Simulation summary

Compound	Space group	Theory	Constant-volume heat capacity at 50 K [J/(mol K)]	Constant-volume heat capacity at 100 K [J/(mol K)]	Constant-volume heat capacity at 200 K [J/(mol K)]	Constant-volume heat capacity at 298 K [J/(mol K)]	Constant-volume heat capacity at 600 K [J/(mol K)]	Constant-volume heat capacity at 1000 K [J/(mol K)]
Sr2PdIrO6	C2/m	r2SCAN	39	95	164	199	234	244